* Pd12AlSb3 in P4/mmm: DFT-r2SCAN absorptive part of the interband relative permittivity at 3 eV 12, absorptive part of the interband relative permittivity at 5 eV 6.6
* ZnAu2F8 in P21/c, (010)-oriented surface, outermost layer F, subsurface AuF2 (out of AuF3), F (out of AuF3) and Zn: DFT-r2SCAN scalar surface stress ½ Tr f (positive if tensile) 0.0 N/m
* Sr6Se5 in C2/m: r²SCAN+rVV10 shifted to the HSE06 gap calculated absorption onset energy minus bandgap 0.21 eV, direct absorption edge (α = 10 μm⁻¹) 1.61 eV, α_dir(589 nm) 18 per μm, maximum theoretical PV efficiency for a 0.5-micrometer-thick absorber (direct absorption only) 20.2 %
* K2Ge(IO3)6 in R-3, Pm on K's site: r²SCAN with HSE06 band edges (remark: further charges may be stable) ZPL energy for hole capture by the 0 charge state 2.62 eV, lattice reorganization energy λ (h⁺ capture, initial q = 0) 1.29 eV, mean phonon energy ħω for hole capture at q = 0 41 meV, lower-bound estimate of the Huang–Rhys parameter S for hole trapping in charge state 0 31.9, classical barrier ΔEb for non-radiative hole capture in the 0 charge state 0.34 eV, photoluminescence peak energy for radiative recombination of a valence-band hole with the defect in charge state 0 1.33 eV
* zinc indium selenide (ZnIn2Se4) in R3m, +2% (0001) biaxial strain: r²SCAN+D3(BJ) calculated smallest valence-to-conduction band gap at the same k-point 0.298 eV; vs measured: unstrained ZnIn2Se4 (phase not stated): smallest direct gap = 2.0 eV
* MnPt6In in P4/mmm: DFT-r2SCAN Mn 3d PDOS at EF (states/eV/Mn atom) 0.23, Pt 5d PDOS at EF (states/eV/Pt atom) 0.86, In 5s PDOS at EF (states/eV/In atom) 0.12, In 5p PDOS at EF (states/eV/In atom) 0.12
* TiVFeCo in F-43m, (110)-oriented surface, slab thickness = 4.1 Å: PBEsol+SOC (remark: doubtful) work function 4.35 eV
* CaTiF5 in C2/c, Ca–Ti antisite pair, charge: 0: r²SCAN+U antisite pair formation energy (nearby sites) 1.70 eV
* TaMo4 in I4/m, +3.6% biaxial strain in (001), no Poisson relaxation: CHGNet 0.3.0 (machine-learned potential) min. optical phonon freq. at Γ (imag. as negative) 42.86 cm^-1
* CaGeSi in R-3m: DFT-r2SCAN Si quadrupolar asymmetry parameter ηQ 0.00
* MgCu4Al3 in P4/mmm: DFT-r2SCAN calculated band gap Eg 0.00 eV
* Mn2Co2IrPtGa2 in P-4m2: DFT-r2SCAN site-resolved magnetic moment (Mn) 3.47 Bohr magnetons, site-resolved magnetic moment (Ir) 0.09 Bohr magnetons, site-resolved magnetic moment (Pt) 0.18 Bohr magnetons, site-resolved magnetic moment (Ga) -0.06 Bohr magnetons
* Ga2AsSb(110) covered by TiSb: r²SCAN with HSE06 band edges (remark: this method failed its lab check) n-type Schottky barrier -0.07 eV, p-type Schottky barrier 0.48 eV
* La2NpO6 in C2/m: DFT-r2SCAN hole effective mass along the b axis 1.2 mₑ, hole effective mass along a 4.6 mₑ
* BiGeF5 in P1: r²SCAN shifted to the HSE06 gap n(589 nm) at 18° from the a axis 1.74, refractive index at 589 nm at 31° to the c axis 1.75, RI at 589 nm (vibration direction 24° from b) 1.77
* IrCuZn2 in P4/mmm: DFT-r2SCAN number of 5d electrons per iridium atom in filled states 8.6, occupied Ir 5d band centre relative to EF -2.74 eV, number of 3d electrons per copper atom in filled states 9.8, occupied Cu 3d band centre relative to EF -3.30 eV, number of 3d electrons per zinc atom in filled states 10, occupied Zn 3d band centre relative to EF -7.66 eV